- HP-bismuth trioxide: r2SCANh+SOC unit cell volume 322.7 Å³, number of formula units Z 4
- AuBiNb$_{2}$O$_{6}$ (Pmm2, No. 25): PET-MAD-S 1.6 (machine-learned potential) unit cell volume (Z = 1) 134.7 Å³
- GeO$_{6}$SnZn$_{2}$ (R3, No. 146): SevenNet-0+D3(BJ) (machine-learned potential) unit cell volume (hexagonal axes) 326.5 Å³, number of formula units Z 3
- Cu3SbS4 (Pmn21): r²SCAN unit cell volume (16 atoms) 309.6 Å³, volume per atom 19.35 Å³
- Bi4As2Se3 (P-3m1): HSE06+D3 unit cell volume (Z = 1) 242.7 Å³
- K$_{2}$NiO$_{6}$Se$_{2}$ (R-3m, No. 166): PBE+U unit cell volume (hexagonal axes, 33 atoms) 506.2 Å³
- CaPbSe$_{2}$ (R-3m, No. 166): GGA-PBEsol unit cell volume (hexagonal axes) 324.4 Å³, number of atoms in the cell 12
- Ti4AlGeN2 (P-6m2): r²SCAN unit cell volume 103.1 Å³, number of formula units Z 1, volume per atom 12.88 Å³
- AlGa$_{2}$InO$_{6}$ (C2/m, No. 12): r2SCAN+rVV10 unit cell volume 436.8 Å³, number of atoms in the cell 40, volume per atom 10.92 Å³
- BiO$_{6}$Sc$_{3}$ (P2$_{1}$2$_{1}$2$_{1}$, No. 19): r2SCAN+rVV10 unit cell volume (80 atoms) 1008 Å³
- Cu$_{2}$GeHgS$_{2}$Te$_{2}$ (Pmn2$_{1}$, No. 31): GGA-PBEsol unit cell volume 378.8 Å³, number of formula units Z 2
- F$_{8}$Zn$_{2}$Zr (C2/m, No. 12): HSE unit cell volume (22 atoms) 287.2 Å³
- V3F8 (C2/m): r2SCANh unit cell volume (22 atoms) 280.3 Å³
- HfPt2 (Fmmm): MACE-MPA-0 (machine-learned potential) unit cell volume (Z = 4) 210.8 Å³
- ordered ZnSe$_{0.4}$Te$_{0.6}$ (R3m, No. 160): SevenNet-0+D3(BJ) (machine-learned potential) unit cell volume (hexagonal axes, 30 atoms) 777.2 Å³, volume per atom 25.91 Å³
- ordered Cd$_{0.5}$Zn$_{0.5}$Te (Cm, No. 8): MACE-MPA-0 (machine-learned potential) unit cell volume (16 atoms) 531.1 Å³, volume per atom 33.19 Å³
- CsTe$_{3}$TmZn (Cmcm, No. 63): rVV10 unit cell volume 862.8 Å³, number of atoms in the cell 24, volume per atom 35.95 Å³
- AlN$_{5}$Sc$_{2}$Y$_{2}$ (R3m, No. 160): GGA-PBE unit cell volume (hexagonal axes, 30 atoms) 366.9 Å³, volume per atom 12.23 Å³
- NiO$_{6}$PtSr$_{3}$ (R-3c, No. 167): r2SCAN+U unit cell volume (hexagonal axes, 66 atoms) 892.3 Å³, volume per atom 13.52 Å³
- Cu$_{2}$Mo$_{3}$Se$_{8}$Ti (R-3m, No. 166): r2SCAN+rVV10 unit cell volume (hexagonal axes) 1583 Å³, number of formula units Z 6
- GeSSe$_{3}$ (P1, No. 1): r2SCAN+rVV10 unit cell volume 2110 Å³, number of formula units Z 16
- cubic perovskite lead zirconium oxide: GGA-PBE unit cell volume (Z = 1) 72.89 Å³
- LaScOSe2 (P4/nmm): GGA-PBEsol unit cell volume 215.5 Å³, number of atoms in the cell 10, volume per atom 21.55 Å³
- CoFeSi (Pnma, No. 62): r²SCAN (remark: doubtful: it relaxed to a cell whose proportions differ from the given one's by over 8%) unit cell volume 137.0 Å³, number of formula units Z 4, volume per atom 11.42 Å³
- AgAl$_{2}$Co (Fm-3m, No. 225): PET-OMat-S (machine-learned potential) unit cell volume 223.4 Å³, number of atoms in the cell 16
- Mn$_{2}$NaSbTe (I4$_{1}$md, No. 109): r²SCAN unit cell volume 555.2 Å³, number of atoms in the cell 20, volume per atom 27.76 Å³
- Co$_{3}$CuTi$_{2}$ (R-3m, No. 166): PET-OMat-S (machine-learned potential) unit cell volume (hexagonal axes, Z = 3) 226.2 Å³
- Cu$_{2}$KNaTe$_{2}$ (P-3m1, No. 164): GGA-PBEsol unit cell volume 153.1 Å³, number of formula units Z 1, volume per atom 25.52 Å³
- scandium orthotantalate (C2/c, No. 15): r²SCAN unit cell volume (24 atoms) 264.0 Å³, volume per atom 11.00 Å³
- ClFK$_{2}$ (R-3m, No. 166): LDA unit cell volume (hexagonal axes) 264.6 Å³, number of formula units Z 3, volume per atom 22.05 Å³
- Ba3BiN (P63/mmc): r²SCAN unit cell volume 344.0 Å³, number of formula units Z 2, volume per atom 34.40 Å³
- AgCd$_{7}$ (Fm-3m, No. 225): r²SCAN unit cell volume 667.2 Å³, number of formula units Z 4, volume per atom 20.85 Å³